Computed values

Crystal  Symmetry  Functional  Result
Ag3 O12 Pd4 Y1  No. 204  DFT-r2SCAN  interband ε2 (3 eV) 11; interband ε2 (5 eV) 3.3
Ba3 La1 Te4  No. 65  r2SCAN+rVV10  interband ε2 (0.5 eV) 0.70; interband ε2 (0.75 eV) 1.0; interband ε2 (1 eV) 1.3; interband ε2 (1.25 eV) 1.3; interband ε2 (1.5 eV) 0.47; interband ε2 (2 eV) 0.26
Ag4 In1 La2 Sn3  No. 115  DFT-r2SCAN  interband ε2 (3 eV) 13; interband ε2 (5 eV) 6.4
Al3 C3 Mo2 V4  No. 15  DFT-r2SCAN  interband ε2 (3 eV) 17; interband ε2 (5 eV) 13
IrZnGa2  Cmcm  DFT-r2SCAN  interband ε2 (3 eV) 15; interband ε2 (5 eV) 15
Au2 Ca3 Mg1  No. 71  DFT-r2SCAN  interband ε2 (0.5 eV) 68; interband ε2 (0.75 eV) 50; interband ε2 (1 eV) 43; interband ε2 (1.25 eV) 23; interband ε2 (1.5 eV) 15; interband ε2 (2 eV) 12
B1 Mo3  No. 63  DFT-r2SCAN  interband ε2 (0.5 eV) 92; interband ε2 (0.75 eV) 65; interband ε2 (1 eV) 47; interband ε2 (1.25 eV) 41; interband ε2 (1.5 eV) 36; interband ε2 (2 eV) 33
Cu1 Ni5  No. 123  DFT-r2SCAN  interband ε2 (0.5 eV) 67; interband ε2 (0.75 eV) 39; interband ε2 (1 eV) 31; interband ε2 (1.25 eV) 31; interband ε2 (1.5 eV) 27; interband ε2 (2 eV) 19
SrMgAg  Pnma  DFT-r2SCAN  interband ε2 (0.5 eV) 83; interband ε2 (0.75 eV) 56; interband ε2 (1 eV) 31; interband ε2 (1.25 eV) 26; interband ε2 (1.5 eV) 23; interband ε2 (2 eV) 10
AmOCl (americium oxychloride)  No. 129  DFT-r2SCAN  interband ε2 (0.5 eV) 3.2; interband ε2 (0.75 eV) 2.8; interband ε2 (1 eV) 1.9; interband ε2 (1.25 eV) 1.2; interband ε2 (1.5 eV) 0.90; interband ε2 (2 eV) 0.15
Nb3 Te4  No. 176  r2SCAN+rVV10  interband ε2 (3 eV) 11; interband ε2 (5 eV) 12
LaNiPd  P-6m2  DFT-r2SCAN  interband ε2 (3 eV) 14; interband ε2 (5 eV) 7.4
ordered Ba₀.₅Ca₀.₅Zn₂  No. 71  DFT-r2SCAN  interband ε2 (0.5 eV) 91; interband ε2 (0.75 eV) 40; interband ε2 (1 eV) 31; interband ε2 (1.25 eV) 30; interband ε2 (1.5 eV) 20; interband ε2 (2 eV) 7.9
Y3 Zn3 Zr2  No. 71  DFT-r2SCAN  interband ε2 (0.5 eV) 67; interband ε2 (0.75 eV) 37; interband ε2 (1 eV) 29; interband ε2 (1.25 eV) 23; interband ε2 (1.5 eV) 21; interband ε2 (2 eV) 21
Cu1 Ir1 Te4  No. 12  r2SCAN+rVV10  interband ε2 (3 eV) 12; interband ε2 (5 eV) 7.6
Au1 Ba1 Ga2 In1  No. 44  DFT-r2SCAN  interband ε2 (3 eV) 14; interband ε2 (5 eV) 5.6
Rb7Au5H2  Immm  DFT-r2SCAN  interband ε2 (3 eV) 1.1; interband ε2 (5 eV) 3.3
Ge1 Hf1 Pd5  No. 123  DFT-r2SCAN  interband ε2 (0.5 eV) 8.4; interband ε2 (0.75 eV) 16; interband ε2 (1 eV) 17; interband ε2 (1.25 eV) 23; interband ε2 (1.5 eV) 30; interband ε2 (2 eV) 35
Ag1 Pd8 Sr3  No. 160  DFT-r2SCAN  interband ε2 (3 eV) 9.5; interband ε2 (5 eV) 5.7
Sc5O5N  C2/m  DFT-r2SCAN  interband ε2 (3 eV) 0.54; interband ε2 (5 eV) 1.4
Ag7 Ba3 Mg2  No. 166  DFT-r2SCAN  interband ε2 (0.5 eV) 77; interband ε2 (0.75 eV) 62; interband ε2 (1 eV) 45; interband ε2 (1.25 eV) 35; interband ε2 (1.5 eV) 24; interband ε2 (2 eV) 12
Ag4 Au8 Si1  No. 25  DFT-r2SCAN  interband ε2 (0.5 eV) 146; interband ε2 (0.75 eV) 79; interband ε2 (1 eV) 41; interband ε2 (1.25 eV) 29; interband ε2 (1.5 eV) 18; interband ε2 (2 eV) 6.8
Au5 Ge1 Sr2  No. 107  DFT-r2SCAN  interband ε2 (0.5 eV) 59; interband ε2 (0.75 eV) 51; interband ε2 (1 eV) 42; interband ε2 (1.25 eV) 26; interband ε2 (1.5 eV) 16; interband ε2 (2 eV) 13
TiMo₂AlC₂ MAX phase  -  DFT-r2SCAN  interband ε2 (3 eV) 17; interband ε2 (5 eV) 12
Al4 Au1 Y2 Zn3  No. 115  DFT-r2SCAN  interband ε2 (3 eV) 18; interband ε2 (5 eV) 6.9
Al2 Nb3 Ni6  No. 229  DFT-r2SCAN  interband ε2 (0.5 eV) 88; interband ε2 (0.75 eV) 59; interband ε2 (1 eV) 44; interband ε2 (1.25 eV) 33; interband ε2 (1.5 eV) 30; interband ε2 (2 eV) 34
Au5 K3 Tl1  No. 74  DFT-r2SCAN  interband ε2 (3 eV) 7.6; interband ε2 (5 eV) 3.5
ordered Zr₀.₅Ti₀.₅Ga  No. 47  DFT-r2SCAN  interband ε2 (3 eV) 15; interband ε2 (5 eV) 11
Al1 Mg1 Pd1  No. 57  DFT-r2SCAN  interband ε2 (3 eV) 10; interband ε2 (5 eV) 5.3
Mg1 Zn5 Zr6  No. 71  DFT-r2SCAN  interband ε2 (0.5 eV) 60; interband ε2 (0.75 eV) 39; interband ε2 (1 eV) 29; interband ε2 (1.25 eV) 23; interband ε2 (1.5 eV) 23; interband ε2 (2 eV) 28
Co5In  Cmmm  DFT-r2SCAN  interband ε2 (3 eV) 12; interband ε2 (5 eV) 5.5
C1 Pd1 Ru1 Y2  No. 123  DFT-r2SCAN  interband ε2 (3 eV) 9.5; interband ε2 (5 eV) 6.9